Calculated properties

BaDy2CoO5 (Pnma) by r²SCAN+U (remark: 4f levels left out) => energy above the convex hull 0.0 meV/atom, mass per unit volume 8.06 g/cm3, net moment of the non-4f electrons 0.00 μB per formula unit
rhombohedral KTl₂InCl₆ (R3̄) by r²SCAN+rVV10 => energy above the convex hull 30 meV/atom, cohesive energy E_c 3.16 eV atom⁻¹, mass per unit volume 4.32 g/cm3, formation energy with SOC -1.509 eV atom⁻¹
cubic Fr₃Sb (Fm3̄m) by r²SCAN+rVV10 => energy above the convex hull 0.0 meV/atom, mass per unit volume 6.53 g/cm3, formation energy with SOC -0.500 eV atom⁻¹
monoclinic La₂O₂(SeO₄) (C2/c) by r2SCAN => energy above the convex hull 0.0 meV/atom, cohesive energy E_c 5.63 eV atom⁻¹, mass per unit volume 5.81 g/cm3
monoclinic CsLaCuO₃ (C2/m) by r2SCAN => energy above the convex hull 16 meV/atom, cohesive energy E_c 5.01 eV atom⁻¹, mass per unit volume 6.10 g/cm3
monoclinic Ca₃PuHf₂N₆ (C2/m) by r2SCAN => energy above the convex hull 13 meV/atom, cohesive energy E_c 5.93 eV atom⁻¹, mass per unit volume 8.15 g/cm3, formation energy with SOC -1.695 eV atom⁻¹
Cs2KU2O7 (Cmcm) by r²SCAN+U => energy above the convex hull 28 meV/atom, mass per unit volume 6.61 g/cm3
Tl2Co3RuF12 (C2/m) by r²SCAN+U => energy above the convex hull 51 meV/atom, mass per unit volume 5.18 g/cm3, formation energy with SOC -2.150 eV atom⁻¹
monoclinic Ba₂CuMoO₆ (C2) by r²SCAN+U => energy above the convex hull 35 meV/atom, mass per unit volume 6.34 g/cm3
tetragonal Cs₂AgCl₅ (I4mm) by r²SCAN+rVV10 => energy above the convex hull 59 meV/atom, cohesive energy E_c 2.86 eV atom⁻¹, mass per unit volume 3.56 g/cm3
trigonal Nb₃TeI₇ (P3m1) by r²SCAN+rVV10 => energy above the convex hull 0.0 meV/atom, cohesive energy E_c 3.67 eV atom⁻¹, mass per unit volume 6.07 g/cm3, formation energy with SOC -0.661 eV atom⁻¹
monoclinic Sm₂NiSnO₆ (P2₁/c) by r²SCAN+U (remark: 4f levels left out) => energy above the convex hull 21 meV/atom, mass per unit volume 7.74 g/cm3, net moment of the non-4f electrons 0.00 μB per formula unit, formation energy with SOC -2.779 eV atom⁻¹
monoclinic Tl₂HgBr₂ (P2₁/m) by r²SCAN+rVV10 => energy above the convex hull 86 meV/atom, cohesive energy E_c 2.36 eV atom⁻¹, mass per unit volume 7.66 g/cm3, formation energy with SOC -0.603 eV atom⁻¹
orthorhombic K₄Au₂BiSb (Amm2) by r²SCAN+rVV10 => energy above the convex hull 1 meV/atom, cohesive energy E_c 2.62 eV atom⁻¹, mass per unit volume 5.45 g/cm3, formation energy with SOC -0.519 eV atom⁻¹
Fr2K2OI2 (I4/mmm) by r²SCAN+rVV10 => energy above the convex hull 10 meV/atom, mass per unit volume 4.68 g/cm3, formation energy with SOC -1.511 eV atom⁻¹
triclinic C₂₀H₂₈N₂O₁₀ (P1̄) by r²SCAN+rVV10 => energy above the convex hull 122 meV/atom, cohesive energy E_c 4.77 eV atom⁻¹, mass per unit volume 1.51 g/cm3